crystal, space group, case, functional, remark, formation energy [eV per atom]
LiSc2O3, C2/m, -, DFT (r2SCAN), -, -3.18
InCrS3, Cmc21, "sheet, 1 layer", DFT (r2SCAN), doubtful: it includes the strain energy of another functional's geometry, -0.84
PdAg7, Fm-3m, -, SG4, -, -0.03
ZnMg3Br8, "R-3m, rhombohedral", -, r²SCAN+rVV10, -, -1.52
NiCr5Nb6, "Immm, orthorhombic", -, hybrid DFT (HSE06), -, 0.41
Au2Cu2AgNi3, "R3m, rhombohedral", -, WC, doubtful: it includes the strain energy of another functional's geometry, 0.13
Gd4GeO8, "Pnma, orthorhombic", -, DFT (r2SCAN), -, -3.35
NbTiAgO5, "P21/c, monoclinic", -, DFT (r2SCAN), -, -2.54